Simulation summary

1. CaHfIr (P4/nmm): r²SCAN attenuation length at a wavelength of 30.4 nm from time-dependent DFT 9.5 nm, attenuation length at a wavelength of 58.4 nm from time-dependent DFT 18.1 nm, TDDFT reflectance at 30.4 nm 2.4 %, TDDFT reflectance at 58.4 nm 2.4 %